formula  space group  theory  remark  mean electron mass [electron masses]
SrCa2RhO5  Immm  DFT (r2SCAN)  -  2.80
Lu4N2Te2Se  C2/m  DFT (r2SCAN)  -  0.51
BaP2TeO8  C2/m  DFT (r2SCAN)  -  2.00
KTlGe2H6  Pm  vdW-DF3-opt2  doubtful  0.38
Rb3TlNa2Li2Te4  Fmm2, No. 42  hybrid DFT (HSE06)  -  0.51
KNaNb2O6 (sodium potassium niobate)  Pm, No. 6  DFT (r2SCAN)  -  0.57
Cs3Ca2PuCl9  P-3m1  r2SCAN+rVV10  -  2.60
C15H13ClN4O4  P-1, No. 2  r2SCAN+rVV10  -  6.80